formula	space group	method	quadrupole coupling size (O) [MHz]	highest NQR line (O) [MHz]
tetragonal CeVO₄	I4₁/amd, No. 141	r2SCAN+U	1.22	0.348